DFT results

[a learned potential, on a structure that the potential relaxed and DFT didn't] orthorhombic ScZrGe3Sb in Cmcm: MLIP-relaxed volume (no DFT relaxation) = 19.38 Å³/atom, E_f (MLIP energy and geometry, not DFT-relaxed) = -0.622 eV per atom, ΔE_MLIP vs. competing phases (MLIP-relaxed, not DFT-relaxed) = 53 meV per atom
[a learned potential, on a structure that the potential relaxed and DFT didn't] BaZnSbTe4 in C2/m: MLIP-relaxed volume (no DFT relaxation) = 38.97 Å³/atom, E_f (MLIP energy and geometry, not DFT-relaxed) = -0.666 eV per atom, ΔE_MLIP vs. competing phases (MLIP-relaxed, not DFT-relaxed) = 159 meV per atom
[a learned potential, on a structure that the potential relaxed and DFT didn't] Al2Te3 in P1: MLIP-relaxed volume (no DFT relaxation) = 31.77 Å³/atom, E_f (MLIP energy and geometry, not DFT-relaxed) = -0.498 eV per atom, ΔE_MLIP vs. competing phases (MLIP-relaxed, not DFT-relaxed) = 70 meV per atom; vs experiment: Al2Te3 (phase not stated): formation enthalpy -78 kcal/mol (298 K, combustion microbomb calorimetry)
[a learned potential, on a structure that the potential relaxed and DFT didn't] cubic Sc-Ru-Pt-Be compound Sc15Ru8Pt8Be in F-43m: MLIP-relaxed volume (no DFT relaxation) = 16.22 Å³/atom, E_f (MLIP energy and geometry, not DFT-relaxed) = -0.941 eV per atom, ΔE_MLIP vs. competing phases (MLIP-relaxed, not DFT-relaxed) = 36 meV per atom